Ba3AlO [Pm-3m] by PBEsol => conventional cell volume (Z = 1) 155.7 Å³
Ac1 Cs1 Pb1 Se3 [P21/m] by r2SCAN+rVV10 => conventional cell volume (12 atoms) 474.6 Å³
lead metasilicate [P2/c] by r²SCAN => conventional cell volume 898.2 Å³, number of atoms in the cell 60
Ag3 Cr1 Te4 [Imm2] by PBEsol => conventional cell volume 874.2 Å³, number of formula units Z 4
Bi1 Mg2 N4 Sb1 [I-4m2] by PBEsol => conventional cell volume (Z = 2) 197.9 Å³
Ti3WPd2 [Cmmm] by r2SCAN+SOC => conventional cell volume 187.2 Å³, number of formula units Z 2
δ-niobium nitride by RPBE => conventional cell volume (Z = 4) 87.49 Å³, volume per atom 10.94 Å³
Al1 Ge1 Na1 Pt3 [Imm2] by r²SCAN => conventional cell volume 416.6 Å³, number of atoms in the cell 24, volume per atom 17.36 Å³
Pd3 W1 [P4/mmm] by MACE-MPA-0 (machine-learned potential) => conventional cell volume (Z = 1) 61.85 Å³
As8 Ca3 O32 Zn1 Zr4 [I-42m] by B3LYP => conventional cell volume (96 atoms) 1191 Å³, volume per atom 12.41 Å³
FeSi-type chromium monosilicide by PET-OMAD-S (machine-learned potential) => conventional cell volume 93.91 Å³, number of formula units Z 4, volume per atom 11.74 Å³
CuAl7 [P-6m2] by PBE => conventional cell volume 126.5 Å³, number of formula units Z 1